Calculated properties

When AcOCl (space group #129) is calculated with r²SCAN, the isochoric specific heat at 298 K is 0.242 J/(g K).
We ran r²SCAN on MgAl2TeS6 (space group #15) and found that its isochoric specific heat at 298 K is 0.548 J/(g K).
We ran r²SCAN+U on groatite (NaCaMn2(HPO4)2(PO4)) and found that its isochoric specific heat at 298 K is 0.721 J/(g K).
When BaFe2(P2O7)2 (space group #2) is calculated with r²SCAN+U, the isochoric specific heat at 298 K is 0.567 J/(g K).
When Ba2CaP2 (space group #14) is calculated with r²SCAN+rVV10, the isochoric specific heat at 298 K is 0.314 J/(g K).
When Cs3Mo2Br9 (space group #194) is calculated with r²SCAN+U+rVV10, the isochoric specific heat at 298 K is 0.259 J/(g K).
When CaCrF5 (space group #15) is calculated with r²SCAN+U, the isochoric specific heat at 298 K is 0.772 J/(g K).
When Zn3MnF8 (space group #8) is calculated with r²SCAN+U, the isochoric specific heat at 298 K is 0.647 J/(g K).
We ran r²SCAN on NaTl3Cu4Te2O12 (space group #12) and found that its isochoric specific heat at 298 K is 0.330 J/(g K).
When CrSnF4 (space group #15) is calculated with r²SCAN+U, the isochoric specific heat at 298 K is 0.533 J/(g K).